First-principles data

- S₄Se₃TeW₄ in #6: r²SCAN+D3(BJ) cell volume V 237.9 Å³, number of formula units Z 1, volume per atom 19.83 Å³